At the MACE-MPA-0 (machine-learned potential) level, Ni5Ag4 (space group I4/mmm) shows a unit cell volume of 253.2 Å³ and a number of formula units Z of 2.
At the r2SCAN+rVV10 level, PtIrTe4 (space group P2/m) shows a unit cell volume of 148.0 Å³ and a number of formula units Z of 1.
At the PBEsol+D3 level, BiSrO2I (space group Cmcm) shows a unit cell volume of 438.9 Å³, a number of atoms in the cell of 20 and a volume per atom of 21.95 Å³.
At the DFT-PBEsol level, CdPbAsSb (space group I212121) shows a unit cell volume of 520.7 Å³ and a number of formula units Z of 4.
According to DFT-r2SCAN, Y4Pd3 (space group I-43d) has a unit cell volume of 674.0 Å³, a number of formula units Z of 4 and a volume per atom of 24.07 Å³.
At the DFT (LDA) level, MgTaN2 (space group I41/amd) shows a unit cell volume (16 atoms) of 158.1 Å³ and a volume per atom of 9.881 Å³.
At the DFT-r2SCAN level, HgSc2N (space group Cmcm) shows a unit cell volume of 260.8 Å³ and a number of atoms in the cell of 16.
At the PET-OMAD-S (machine-learned potential) level, CsH2N (space group Cm) shows a unit cell volume of 146.5 Å³ and a number of atoms in the cell of 8.
At the GAM level, Mo5Nb4Ta (space group P4/mmm) shows a unit cell volume of 168.5 Å³, a number of atoms in the cell of 10 and a volume per atom of 16.85 Å³.
At the DFT-PBEsol level, molybdenum (Mo) shows a unit cell volume of 30.83 Å³, a number of atoms in the cell of 2 and a volume per atom of 15.42 Å³.
At the SCAN level, Si2N2O (space group Cmc21) shows a unit cell volume of 236.2 Å³ and a number of formula units Z of 4.
At the DFT-HSE06 level, GaVO4 (space group Cmcm) shows a unit cell volume (Z = 4) of 276.5 Å³.
At the DFT-HSE06 level, Zn4B6O12Se (space group I-43m) shows a unit cell volume (Z = 2) of 453.1 Å³.
According to DFT-r2SCAN, PdAg5 (space group R32) has a unit cell volume (hexagonal axes, 18 atoms) of 303.2 Å³.
According to EAM (force field), AgCuAl2 (space group P4mm) has a unit cell volume (4 atoms) of 62.54 Å³ and a volume per atom of 15.64 Å³.
According to PET-OMat-S (machine-learned potential), Ga4P3Sb (space group I-42m) has a unit cell volume of 366.0 Å³ and a number of atoms in the cell of 16.
At the DFT-r2SCAN level, Ni3VTi3 (space group P-6m2) shows a unit cell volume of 93.17 Å³, a number of formula units Z of 1 and a volume per atom of 13.31 Å³.
According to DFT-r2SCAN, Co3HfSi2 (space group C2/m) has a unit cell volume (Z = 6) of 454.3 Å³.
At the r2SCAN+U+rVV10 level, CoIF2 (space group C2/m) shows a unit cell volume (Z = 2) of 143.0 Å³.
At the PBE+U level, vuorelainenite (V2MnO4) shows a unit cell volume of 643.4 Å³, a number of formula units Z of 8 and a volume per atom of 11.49 Å³.
According to r2SCAN+D3(BJ), TiZr2S3Se3 (space group P3m1) has a unit cell volume (Z = 1) of 206.5 Å³ and a volume per atom of 22.95 Å³.
At the DFT-r2SCAN level, AuRu2Y3 (space group P4/mmm) shows a unit cell volume of 124.1 Å³ and a number of formula units Z of 1.
According to DFT-r2SCAN, ZrSrNSF (space group Amm2) has a unit cell volume (20 atoms) of 370.6 Å³ and a volume per atom of 18.53 Å³.
According to DFT-PBEsol, NbInTlRbTe4 (space group I222) has a unit cell volume (Z = 2) of 569.4 Å³.
At the r2SCAN+rVV10 level, AgLiI2 (space group P-4m2) shows a unit cell volume of 266.2 Å³ and a number of atoms in the cell of 8.
At the DFT-r2SCAN level, Ag3PtPd12 (space group P4/mmm) shows a unit cell volume of 245.6 Å³, a number of atoms in the cell of 16 and a volume per atom of 15.35 Å³.
According to DFT (LDA), Pb7S6Se (space group R3m) (remark: doubtful: it relaxed to a cell whose proportions differ from the given one's by over 8%) has a unit cell volume (hexagonal axes, Z = 3) of 1318 Å³.
According to DFT-r2SCAN, Co2YLaSi2 (space group P4mm) has a unit cell volume of 113.3 Å³, a number of atoms in the cell of 6 and a volume per atom of 18.89 Å³.
At the DFT-r2SCAN level, Cu2Ge (space group Fm-3m) shows a unit cell volume of 177.8 Å³ and a number of formula units Z of 4.
At the GFN1-xTB (tight binding) level, AlGaIn2As4 (space group R3m) shows a unit cell volume (hexagonal axes) of 593.1 Å³ and a number of formula units Z of 3.
According to DFT-PBEsol, Ga2Ir6YGd3 (space group R3m) has a unit cell volume (hexagonal axes) of 633.2 Å³ and a number of formula units Z of 3.
At the DFT-PBEsol level, Al3Cr2SiC (space group Fd-3m) shows a unit cell volume (Z = 16) of 1415 Å³ and a volume per atom of 12.63 Å³.